Si<sub>3</sub>As<sub>4</sub> [#215] (for T = 600 K) was studied in r²SCAN, where its 100 × F<sub>cubic</sub>/F<sub>harmonic</sub> at classical thermal displacements equals 22, its four-phonon share of heat-carrying phonon scattering in per cent equals 10 and its percentage of lattice thermal conductivity from wave-like tunnelling equals 2.

ZnMnLa<sub>2</sub>As<sub>2</sub>O<sub>2</sub> [#115] (for T = 300 K) was studied in r²SCAN, where its 100 × F<sub>cubic</sub>/F<sub>harmonic</sub> at classical thermal displacements equals 17, its four-phonon share of heat-carrying phonon scattering in per cent equals 6 and its percentage of lattice thermal conductivity from wave-like tunnelling equals 1.

Within r2SCAN+U, ZnMnTeO6 [P-31c] (at 600 K) is found to have a 100 × F<sub>cubic</sub>/F<sub>harmonic</sub> at classical thermal displacements of 17, a four-phonon share of heat-carrying phonon scattering in per cent of 17 and a percentage of lattice thermal conductivity from wave-like tunnelling of 11.

Within r2SCAN+rVV10, SnGa<sub>2</sub>CdAs<sub>4</sub> [#121] (for T = 300 K) is found to have a 100 × F<sub>cubic</sub>/F<sub>harmonic</sub> at classical thermal displacements of 17, a four-phonon share of heat-carrying phonon scattering in per cent of 13 and a percentage of lattice thermal conductivity from wave-like tunnelling of 1.

NbSnScO<sub>6</sub> [#102] (for T = 600 K) was studied in r²SCAN, where its 100 × F<sub>cubic</sub>/F<sub>harmonic</sub> at classical thermal displacements equals 20, its four-phonon share of heat-carrying phonon scattering in per cent equals 9 and its percentage of lattice thermal conductivity from wave-like tunnelling equals 16.

Within r2SCAN+rVV10, CdKAs [#129] (for T = 300 K) is found to have a 100 × F<sub>cubic</sub>/F<sub>harmonic</sub> at classical thermal displacements of 24, a four-phonon share of heat-carrying phonon scattering in per cent of 7 and a percentage of lattice thermal conductivity from wave-like tunnelling of 4.

Cu2CdSiS4 [Pmn21] (at 300 K) was studied in r²SCAN, where its 100 × F<sub>cubic</sub>/F<sub>harmonic</sub> at classical thermal displacements equals 21, its four-phonon share of heat-carrying phonon scattering in per cent equals 14 and its percentage of lattice thermal conductivity from wave-like tunnelling equals 4.

Within r²SCAN, hexagonal Y2O2S [P-3m1] (at 300 K) is found to have a 100 × F<sub>cubic</sub>/F<sub>harmonic</sub> at classical thermal displacements of 14, a four-phonon share of heat-carrying phonon scattering in per cent of 4 and a percentage of lattice thermal conductivity from wave-like tunnelling of 1.

Within r²SCAN, ErSF [#129] (for T = 600 K) is found to have a 100 × F<sub>cubic</sub>/F<sub>harmonic</sub> at classical thermal displacements of 19, a four-phonon share of heat-carrying phonon scattering in per cent of 12 and a percentage of lattice thermal conductivity from wave-like tunnelling of 12.

Within r2SCAN+rVV10, NiPS<sub>3</sub> [#148] (for T = 600 K) is found to have a 100 × F<sub>cubic</sub>/F<sub>harmonic</sub> at classical thermal displacements of 22, a four-phonon share of heat-carrying phonon scattering in per cent of 9 and a percentage of lattice thermal conductivity from wave-like tunnelling of 5.

BiCr<sub>3</sub>B<sub>4</sub>O<sub>12</sub> [#155] (for T = 600 K) was studied in r2SCAN+U, where its 100 × F<sub>cubic</sub>/F<sub>harmonic</sub> at classical thermal displacements equals 18, its four-phonon share of heat-carrying phonon scattering in per cent equals 14 and its percentage of lattice thermal conductivity from wave-like tunnelling equals 17.

Mg<sub>2</sub>GeSe<sub>4</sub> [#121] (for T = 300 K) was studied in r2SCAN+rVV10, where its 100 × F<sub>cubic</sub>/F<sub>harmonic</sub> at classical thermal displacements equals 19, its four-phonon share of heat-carrying phonon scattering in per cent equals 10 and its percentage of lattice thermal conductivity from wave-like tunnelling equals 2.

Within r2SCAN+U, InCoAgF<sub>6</sub> [#163] (for T = 300 K) is found to have a 100 × F<sub>cubic</sub>/F<sub>harmonic</sub> at classical thermal displacements of 23, a four-phonon share of heat-carrying phonon scattering in per cent of 17 and a percentage of lattice thermal conductivity from wave-like tunnelling of 25.

Within r²SCAN, Be<sub>2</sub>MgSe<sub>3</sub> [#9] (for T = 600 K) is found to have a 100 × F<sub>cubic</sub>/F<sub>harmonic</sub> at classical thermal displacements of 25, a four-phonon share of heat-carrying phonon scattering in per cent of 13 and a percentage of lattice thermal conductivity from wave-like tunnelling of 3.

BaMn2AsP [I4mm] (at 600 K) was studied in r²SCAN, where its 100 × F<sub>cubic</sub>/F<sub>harmonic</sub> at classical thermal displacements equals 28, its four-phonon share of heat-carrying phonon scattering in per cent equals 21 and its percentage of lattice thermal conductivity from wave-like tunnelling equals 5.

Within r2SCAN+rVV10, MnZn<sub>3</sub>Te<sub>4</sub> [#215] (for T = 300 K) is found to have a 100 × F<sub>cubic</sub>/F<sub>harmonic</sub> at classical thermal displacements of 21, a four-phonon share of heat-carrying phonon scattering in per cent of 23 and a percentage of lattice thermal conductivity from wave-like tunnelling of 2.

Within r2SCAN+rVV10, PbCs<sub>2</sub>Cl<sub>6</sub> [#225] (for T = 300 K) is found to have a 100 × F<sub>cubic</sub>/F<sub>harmonic</sub> at classical thermal displacements of 25, a four-phonon share of heat-carrying phonon scattering in per cent of 14 and a percentage of lattice thermal conductivity from wave-like tunnelling of 17.

Within r2SCAN+rVV10, Sn<sub>5</sub>Se<sub>7</sub> [#12] (for T = 300 K) is found to have a 100 × F<sub>cubic</sub>/F<sub>harmonic</sub> at classical thermal displacements of 22, a four-phonon share of heat-carrying phonon scattering in per cent of 11 and a percentage of lattice thermal conductivity from wave-like tunnelling of 17.

ZnCaBaP<sub>2</sub> [#36] (for T = 600 K) was studied in r2SCAN+rVV10, where its 100 × F<sub>cubic</sub>/F<sub>harmonic</sub> at classical thermal displacements equals 28, its four-phonon share of heat-carrying phonon scattering in per cent equals 8 and its percentage of lattice thermal conductivity from wave-like tunnelling equals 11.

Within r²SCAN, ordered W<sub>0.875</sub>Mo<sub>0.125</sub> [#229] (for T = 300 K) is found to have a 100 × F<sub>cubic</sub>/F<sub>harmonic</sub> at classical thermal displacements of 8 and a four-phonon share of heat-carrying phonon scattering in per cent of 8.

Cr<sub>3</sub>InMg<sub>2</sub>S<sub>8</sub> [#166] (for T = 300 K) was studied in r²SCAN, where its 100 × F<sub>cubic</sub>/F<sub>harmonic</sub> at classical thermal displacements equals 17, its four-phonon share of heat-carrying phonon scattering in per cent equals 5 and its percentage of lattice thermal conductivity from wave-like tunnelling equals 2.

Ni<sub>19</sub>Ge<sub>12</sub> [#5] (for T = 300 K) was studied in r²SCAN, where its 100 × F<sub>cubic</sub>/F<sub>harmonic</sub> at classical thermal displacements equals 20, its four-phonon share of heat-carrying phonon scattering in per cent equals 13 and its percentage of lattice thermal conductivity from wave-like tunnelling equals 48.

Ga<sub>2</sub>H<sub>3</sub>P<sub>3</sub>O<sub>9</sub> [#176] (for T = 300 K) was studied in r²SCAN, where its 100 × F<sub>cubic</sub>/F<sub>harmonic</sub> at classical thermal displacements equals 14, its four-phonon share of heat-carrying phonon scattering in per cent equals 22 and its percentage of lattice thermal conductivity from wave-like tunnelling equals 10.

CoTeO<sub>4</sub> [#10] (for T = 300 K) was studied in r2SCAN+U+rVV10, where its 100 × F<sub>cubic</sub>/F<sub>harmonic</sub> at classical thermal displacements equals 13, its four-phonon share of heat-carrying phonon scattering in per cent equals 7 and its percentage of lattice thermal conductivity from wave-like tunnelling equals 2.